{"compound": "rhombohedral sodium lithium magnesium iodide Na₃Li₃MgI₈", "space_group": "#166", "method": "r2SCAN+rVV10", "nearest-neighbour bond length d(Mg–I) [Å]": 2.95, "nearest-neighbour bond length d(Li–I) [Å]": 3.00, "nearest-neighbour bond length d(Na–I) [Å]": 3.15}
{"compound": "tetragonal terbium iridium phosphide TbIrP", "space_group": "#109", "method": "r2SCAN", "calculated density [g/cm^3]": 11.30, "energy relative to the most stable decomposition products [meV atom⁻¹]": -15, "density of states at the Fermi level [per eV per atom]": 0.46}